Computed values

crystal	space group	method	result
triclinic Sr13Ca2	P-1	r²SCAN	stiffness coefficient c24 -0.3 GPa; stiffness coefficient c25 0.0 GPa; stiffness coefficient c26 -0.2 GPa; stiffness coefficient c34 0.3 GPa; stiffness coefficient c35 -0.4 GPa; stiffness coefficient c36 3.3 GPa
Ti3Fe2Co	P-3m1	r²SCAN	maximum ρλ over the transport axes 15.6 ×10⁻¹⁶ Ω m²; current spin polarisation P 58 %